Calculated properties

Ba₃GeSi₂O₉ (C2/c), gap: G0W0; the Bethe-Salpeter equation (on r2SCAN's bands); binding energy of the lowest singlet exciton by the Bethe-Salpeter equation: 0.792 eV; height of the first bright exciton above the lowest singlet: 314 meV; separation of the lowest singlet from the first that isn't dark: 0.000 meV; total oscillator strength of the first bright exciton: 0.92 per nm³; best-polarised oscillator strength of the first bright exciton: 2.8 per nm³; height of the lowest singlet exciton above the lowest triplet: 390.1 meV